r²SCAN predicts that NbWPd6 (No. 25) has a convex hull distance ΔE_hull of 61 meV per atom, a cohesive energy of 5.10 eV atom⁻¹, a N(E_F) of 0.58 per eV per atom, a bare Sommerfeld coefficient of 11.04 mJ/(mol K²), a density of 12.63 g/cm3 and a formation energy E_f calculated with spin–orbit coupling (SOC) of -0.226 eV atom⁻¹.
PBEsol+DMFT gives NbIr3 (Pm-3m) a coefficient of the T-linear term in the electronic heat capacity of 3.412 mJ/(mol K²).
r²SCAN gives Fe5Co3 (No. 47) a convex hull distance ΔE_hull of 0.0 meV per atom, a cohesive energy of 4.87 eV atom⁻¹, a N(E_F) of 0.29 per eV per atom, a bare Sommerfeld coefficient of 5.44 mJ/(mol K²) and a density of 8.29 g/cm3.
r²SCAN gives CaRhPd (Imma) a convex hull distance ΔE_hull of 20 meV per atom, a cohesive energy of 4.44 eV atom⁻¹, a N(E_F) of 0.58 per eV per atom, a bare Sommerfeld coefficient of 4.14 mJ/(mol K²) and a density of 7.62 g/cm3.